Compound, Space group, Case, Theory, Remark, Result
MgO, Fm-3m, complex of Sc incorporated on the Mg sublattice and F incorporated on the O sublattice, DFT (r2SCAN), at or just beyond a band edge in HSE06, transition level above valence band (0/-1) 6.06 eV
Ca2MgO3, P-3m1, Mg vacancy, hybrid DFT (HSE06), further charges may be stable, transition level above valence band (+2/-1) 0.66 eV; transition level below conduction band (+2/-1) 5.07 eV; transition level above valence band (-1/-2) 1.01 eV; transition level below conduction band (-1/-2) 4.72 eV
MgHg2S3, Imm2, interstitial Hg, r2SCAN+rVV10 with HSE06 band edges, further charges may be stable, transition level above valence band (+2/+1) 1.50 eV; transition level below conduction band (+2/+1) 0.04 eV; transition level below conduction band (+1/0) 0.01 eV
Sc11Nb3O24, P1, "missing O atom, site 1a at 0.47 0.15 0.01", r2SCAN with HSE06 band edges, further charges may be stable, transition level above valence band (+2/+1) 3.83 eV; transition level below conduction band (+2/+1) 0.97 eV